Calculated properties

KB3Cl3 (R-3); r²SCAN; magnetic moment per formula unit: 0.00 μB
NbWV2O8 (Imm2, No. 44); r²SCAN (remark: another spin order may be lower); net moment: 4.98 μB/formula unit
BaMo3B3 (Pm-3n, No. 223); r²SCAN; magnetic moment per formula unit: 1.90 μB
Mn2GeO6 (Cmmm, No. 65); r2SCAN+U; magnetic moment: 0.00 μB/formula unit